Simulation summary

Q: What does r2SCAN+rVV10 give for tetragonal ThP<sub>2</sub>S<sub>6</sub> (P4<sub>2</sub>/m, no. 84) (calculated at 300 K)?
A: The Λ<sub>median</sub> of heat-carrying phonons is 58 nm, the median heat-carrier speed is 1.9 km s⁻¹ and the thermal-conductivity-weighted median phonon lifetime is 29 ps.

Q: What does r2SCAN+rVV10 shifted to the HSE06 gap give for Ba2Ag3US6 (barium silver uranium sulfide) (C2/m)?
A: The principal refractive index at 589 nm (4° from b) is 3.01, the n(589 nm) at 14° from the a axis is 3.24 and the n (λ = 589 nm, E at 37° to c) is 3.54.

Q: What does DFT-PBEsol give for bismuth at the lead position (Bi<sub>Pb</sub>) in cubic PbHg<sub>3</sub>Te<sub>4</sub> (P-43m, no. 215) (on 1 of 4 sublattice sites) (remark: doubtful)?
A: The substitution energy E<sub>sub</sub> is 0.35 eV.

Q: What does DFT-r2SCAN give for Zn2AuInSn2Te8 (P-4)?
A: The net spin moment is 0.00 Bohr magnetons per atom.

Q: What does DFT-r2SCAN give for orthorhombic Ba<sub>3</sub>Zn<sub>3</sub>Ga<sub>2</sub> (Cmcm, no. 63)?
A: The barium 5d density of states at the Fermi energy per eV per barium atom is 0.85, the zinc 3d density of states at the Fermi energy per eV per zinc atom is 0.011, the gallium 4s density of states at the Fermi energy per eV per gallium atom is 0.020 and the gallium 4p density of states at the Fermi energy per eV per gallium atom is 0.69.

Q: What does r2SCAN+U give for spinel CdFe<sub>2</sub>O<sub>4</sub> (Fd-3m, no. 227)?
A: The ⟨V<sub>Bader</sub>⟩(Cd) is 16.5 Å3, the ⟨V<sub>Bader</sub>⟩(Fe) is 7.8 Å3 and the ⟨V<sub>Bader</sub>⟩(O) is 12.8 Å3.

Task: estimate the DFT-r2SCAN result for CuAlCr4S8 (F-43m).
Answer: bulk modulus K 98 GPa

Task: estimate the DFT-r2SCAN result for tetragonal NbO(PO<sub>4</sub>) (calculated at 300 K).
Answer: Λ<sub>median</sub> of heat-carrying phonons 26 nm, median heat-carrier speed 3.5 km s⁻¹ and thermal-conductivity-weighted median phonon lifetime 7.6 ps

Task: estimate the DFT-r2SCAN result for tetragonal Zr<sub>2</sub>TaPt (P4/mmm, no. 123).
Answer: interband imaginary permittivity ε″ at 3 eV 10 and interband imaginary permittivity ε″ at 5 eV 12

Q: What does r2SCAN+rVV10 give for LiTaCl6 (P-31m)?
A: The energy separation between the two highest valence bands is 0.30 eV.

Q: What does DFT-r2SCAN give for tetragonal LiFeP (P4/nmm, no. 129)?
A: The volume scaling exponent of the magnetic moment is 1.38 and the bulk modulus under hydrostatic loading is 51.9 GPa.

Task: estimate the DFT-r2SCAN result for tetragonal HfPd<sub>12</sub>Sn<sub>3</sub> (P4/mmm, no. 123).
Answer: formation enthalpy -0.60 eV per atom

Task: estimate the r2SCAN+rVV10 result for Ca6Se5 (C2/m).
Answer: mean Bader effective charge Q<sub>B</sub> of Ca 1.43 e and mean Bader effective charge Q<sub>B</sub> of Se -1.54 e

Task: estimate the r2SCAN+U result for monoclinic RbBa<sub>2</sub>PuI<sub>8</sub> (P2/m, no. 10).
Answer: 4p orbital population per Rb atom (occupied states) 6.0, rubidium 4p band centre (filled states only, valence band top at zero) -9.75 eV, 5p orbital population per Ba atom (occupied states) 6.0, barium 5p band centre (filled states only, valence band top at zero) -12.43 eV, 6d orbital population per Pu atom (occupied states) 2.0 and 5f orbital population per Pu atom (occupied states) 5.3

Q: What does r2SCAN+U ΔSCF, scaled to measurement give for CaGdLuO4 (Pnma)?
A: The estimated position of the lowest-energy 4f–5d absorption of trivalent cerium is 2.24 eV.

Q: What does r2SCAN with spin–orbit coupling give for mobile holes (h⁺) in tetragonal RbBa<sub>4</sub>Sb<sub>3</sub>O (I4/mcm, no. 140) (remark: The undoped crystal's own electrons and holes change the coefficient by 10 μV/K or more up to 10¹⁸ per cm³ at 900 K, and the second set's often at heavier doping and lower temperature too. Those values hang on the gap, and on giving electrons and holes the same relaxation time. r2SCAN usually makes a gap too narrow. HSE06 gives these bands a gap of 1.51 eV)?
A: The thermopower S with 1e+18 carriers/cm³ at 900 K is 328 μV/K, the thermopower S with 1e+19 carriers/cm³ at 900 K is 504 μV/K, the thermopower S with 1e+20 carriers/cm³ at 900 K is 313 μV/K and the thermopower S with 1e+21 carriers/cm³ at 900 K is 118 μV/K.

Task: estimate the r2SCAN+rVV10 result for orthorhombic Y<sub>3</sub>TaO<sub>7</sub>(010) with a cubic YIr<sub>2</sub>(100) overlayer.
Answer: minimum atom–atom distance between film and substrate 2.21 Å and interfacial dipole energy 0.65 eV

Task: estimate the r2SCAN+rVV10 result for tetragonal Ag<sub>2</sub>GaSbSe<sub>4</sub> (I-4, no. 82).
Answer: in-plane electron effective mass m*<sub>ab</sub> 0.66 m_0 and electron effective mass along the c axis 0.42 m_0

Q: What does DFT-r2SCAN give for AgCu2InF8 (I-4)?
A: The ΔE<sub>hull</sub> is 87 meV/atom, the energy of cohesion is 3.64 eV per atom and the crystallographic density D<sub>x</sub> is 5.55 g cm⁻³.

Q: What does r2SCAN+rVV10 give for monoclinic Y<sub>6</sub>RhTe<sub>5</sub> (C2/m, no. 12)?
A: The yttrium 4d density of states at the Fermi energy per eV per yttrium atom is 0.71, the rhodium 4d density of states at the Fermi energy per eV per rhodium atom is 0.13, the tellurium 5s density of states at the Fermi energy per eV per tellurium atom is 0.005 and the tellurium 5p density of states at the Fermi energy per eV per tellurium atom is 0.073.

Task: estimate the r2SCAN+rVV10 result for Sr2PbCl6 (P42/mnm).
Answer: computed min. direct gap 4.98 eV and computed SOC-corrected band gap 4.05 eV

Q: What does HSE06 with spin–orbit coupling give for electrons in the conduction band of half-Heusler YPtSb?
A: The thermopower S with 1e+18 carriers/cm³ at 900 K is -14 μV/K, the thermopower S with 1e+19 carriers/cm³ at 900 K is -468 μV/K, the thermopower S with 1e+20 carriers/cm³ at 900 K is -342 μV/K and the thermopower S with 1e+21 carriers/cm³ at 900 K is -161 μV/K.

Q: What does DFT-HSE06 give for N on S's site in Zn4Se3S (R3m)?
A: The acceptor ionization energy (0/−) is 0.11 eV and the charge-state transition level (0/−) under the CBM is 2.36 eV.

Task: estimate the DFT-r2SCAN result for tetragonal La<sub>2</sub>MgAg (P4/mmm, no. 123).
Answer: volume scaling exponent of the magnetic moment -1.09 and bulk modulus under hydrostatic loading 41.9 GPa